Computed values

* MgCd2Hg2S5 [R3m]: GGA-PBEsol volume of the conventional unit cell (hexagonal axes) 735.5 Å³, number of atoms in the cell 30
* trigonal Nb$_2$S$_3$Se [P$\bar{3}$m1, trigonal]: GGA-PBEsol unit cell volume 230.6 Å³, number of formula units Z 2, volume per atom 19.22 Å³
* orthorhombic BeSiN2 [Pna21]: HSE unit cell volume (Z = 4) 132.4 Å³
* orthorhombic Al$_2$Pt$_5$Zn [Cmmm, orthorhombic]: PET-OMAD-S (machine-learned potential) volume of the conventional unit cell 228.5 Å³, number of atoms in the cell 16
* cubic AgF (silver(I) fluoride) [F$\bar{4}$3m, cubic]: r²SCAN unit cell volume 153.1 Å³, number of atoms in the cell 8
* Hg2SnGeP4 [I-4]: GGA-PBEsol volume of the conventional unit cell 376.7 Å³, number of formula units Z 2
* tetragonal AuCaSiZn$_2$ [I4mm, tetragonal]: r2SCAN+SOC unit cell volume 185.9 Å³, number of atoms in the cell 10
* rhombohedral AlGaO$_3$ [R3m, rhombohedral]: LDA conventional cell volume (hexagonal axes, 15 atoms) 141.6 Å³, volume per atom 9.437 Å³
* cubic potassium fluorosilicate [Fm$\bar{3}$m, cubic]: SevenNet-0 (machine-learned potential) unit-cell volume (36 atoms) 565.3 Å³
* SnH3Cl [Cmc21]: r2SCAN+D3(BJ) unit cell volume 358.9 Å³, number of formula units Z 4
* monoclinic CsSc$_6$Se$_8$ [P2/m, monoclinic]: r²SCAN unit cell volume (Z = 1) 395.6 Å³
* orthorhombic Au$_3$Hf$_2$In$_3$ [Amm2, orthorhombic]: GGA-PBEsol unit cell volume 311.2 Å³, number of formula units Z 2
* rhombohedral AlSr [R$\bar{3}$m, rhombohedral]: PET-OMAD-S (machine-learned potential) conventional cell volume (hexagonal axes) 431.4 Å³, number of atoms in the cell 12
* hexagonal AsLa$_3$Sb$_3$Yb$_2$ [P6$_3$/mcm, hexagonal]: r²SCAN unit-cell volume (Z = 2) 544.1 Å³
* MgZn2As2 [P-3m1]: GGA-PBEsol cell volume V (Z = 1) 93.71 Å³
* orthorhombic CoFeMg [Imma, orthorhombic]: r²SCAN conventional cell volume (Z = 4) 166.8 Å³
* Al2Ga2PAsSb2 [Amm2]: GGA-PBEsol conventional cell volume 399.8 Å³, number of atoms in the cell 16, volume per atom 24.99 Å³
* monoclinic S$_4$ScTl$_2$Y [P2/m, monoclinic]: GGA-PBEsol unit cell volume 189.3 Å³, number of atoms in the cell 8
* Al5PAs2Sb2 [Imm2]: HSE12s cell volume 494.8 Å³, number of atoms in the cell 20
* orthorhombic HfNb$_3$O$_8$ [Cmmm, orthorhombic]: GGA-PBE cell volume (24 atoms) 292.9 Å³
* orthorhombic BrCdHgS [Cmmm, orthorhombic]: revPBE unit-cell volume (32 atoms) 1746 Å³, volume per atom 54.55 Å³
* La14Cr14O39 [C2]: r2SCAN+U unit cell volume (134 atoms) 1640 Å³
* monoclinic GeO$_5$V$_2$ [C2/c, monoclinic]: r²SCAN volume of the conventional unit cell (Z = 4) 322.9 Å³, volume per atom 10.09 Å³
* orthorhombic GeS$_2$Sn [Cmc2$_1$, orthorhombic]: PET-OMAD-S (machine-learned potential) volume of the conventional unit cell 350.0 Å³, number of formula units Z 4